DFT results

With r2SCAN, we obtain for Sr2TeF2 [I4/mmm] an isochoric heat capacity (50 K) of 40.5 J/(mol K), an isochoric heat capacity (100 K) of 79.0 J/(mol K), an isochoric heat capacity (200 K) of 108.5 J/(mol K), an isochoric heat capacity (298 K) of 117.0 J/(mol K), an isochoric heat capacity (600 K) of 122.5 J/(mol K) and an isochoric heat capacity (1000 K) of 124.0 J/(mol K).
Calculations on BaScS2F [P4/mmm, tetragonal] with r2SCAN yield an isochoric heat capacity (50 K) of 33.0 J/(mol K), an isochoric heat capacity (100 K) of 70.5 J/(mol K), an isochoric heat capacity (200 K) of 103.5 J/(mol K), an isochoric heat capacity (298 K) of 114.0 J/(mol K), an isochoric heat capacity (600 K) of 122.0 J/(mol K) and an isochoric heat capacity (1000 K) of 123.5 J/(mol K).